DFT results

We ran r²SCAN+rVV10 on Na₂CdGeS₄ in I4̄ and found that its average Bader charge of Na is 0.87 e, its average Bader charge of Cd is 0.93 e, its average Bader charge of Ge is 1.47 e and its average Bader charge of S is -1.03 e.
We ran r²SCAN on Sc2GaAl in Pmma and found that its average Bader charge of Sc is 1.32 e, its average Bader charge of Ga is -1.44 e and its average Bader charge of Al is -1.21 e.
We ran r²SCAN on BaPdZn₂Ga in P4/mmm and found that its average Bader charge of Ba is 1.13 e, its average Bader charge of Pd is -1.03 e, its average Bader charge of Zn is -0.01 e and its average Bader charge of Ga is -0.07 e.
When RbGaSn₂F₈ in P1̄ is calculated with r²SCAN+rVV10, the average Bader charge of Rb is 0.91 e, the average Bader charge of Ga is 2.19 e, the average Bader charge of Sn is 1.61 e and the average Bader charge of F is -0.79 e.
When Hf₃Se in I4̄ is calculated with r²SCAN, the average Bader charge of Hf is 0.56 e and the average Bader charge of Se is -1.68 e.
We ran r²SCAN on NiPdRhS₄ in Imma and found that its average Bader charge of Ni is 0.72 e, its average Bader charge of Pd is 0.33 e, its average Bader charge of Rh is 0.59 e and its average Bader charge of S is -0.41 e.
We ran r²SCAN on YScCo₂Ga in Imm2 and found that its average Bader charge of Y is 1.50 e, its average Bader charge of Sc is 1.48 e, its average Bader charge of Co is -1.14 e and its average Bader charge of Ga is -0.71 e.
We ran r²SCAN on ordered TaW₂.₅Mo₂.₅ in C2/m and found that its average Bader charge of Ta is 0.72 e, its average Bader charge of W is -0.29 e and its average Bader charge of Mo is 0.00 e.